{"formula": "orthorhombic cesium silver chloride (Cs2AgCl3)", "sg": "Pnma, No. 62", "case": "(001) surface, terminated by Cs over Cl, from the bulk band edges", "xc": "HSE06", "surface ionisation energy [eV]": 5.30}